Computed values

tetragonal SrMg$_7$Hg$_8$Zn$_{16}$Se$_{32}$ (P$\bar{4}$2m) | HSEsol | calculated band gap 1.9 eV
cubic Be$_5$Fe (F$\bar{4}$3m), -3% uniaxial strain parallel to [001] | TM | calculated band gap 0.0 eV
monoclinic C$_6$H$_3$F$_3$ (C2/c), under an applied pressure of 4.5 GPa | HSE12 | calculated band gap 5.6 eV
trigonal Mg$_3$PdCu$_2$ (P$\bar{3}$m1) | r²SCAN | calculated band gap 0.0 eV